Calculated properties

Crystal	Symmetry	Method	Result
Cs2AgYF6	Fm-3m	DFT (r2SCAN)	shortest Y–F bond length 2.17 angstrom; shortest Ag–F bond length 2.44 angstrom; shortest Cs–F bond length 3.26 angstrom
BaLa2BeO5	#14	DFT (r2SCAN)	shortest Be–O bond length 1.63 angstrom; shortest La–O bond length 2.43 angstrom; shortest Ba–O bond length 2.71 angstrom
PdAg4Au4	#139	DFT (r2SCAN)	shortest Ag–Au bond length 2.88 angstrom; shortest Pd–Au bond length 2.88 angstrom
MnP4O12	P21	r2SCAN+U	shortest P–O bond length 1.45 angstrom; shortest Mn–O bond length 1.85 angstrom
La2Rh2Ge	#15	DFT (r2SCAN)	shortest Rh–Ge bond length 2.59 angstrom; shortest La–Rh bond length 2.89 angstrom
Na3MnSc2Se6	#12	DFT (r2SCAN)	shortest Mn–Se bond length 2.55 angstrom; shortest Sc–Se bond length 2.69 angstrom; shortest Na–Se bond length 2.93 angstrom
La3Y13	Amm2	DFT (r2SCAN)	dNN(Y–Y) 3.57 angstrom; shortest La–Y bond length 3.59 angstrom
Sc3Sn	#221	DFT (r2SCAN)	dNN(Sc–Sc) 3.19 angstrom; shortest Sc–Sn bond length 3.19 angstrom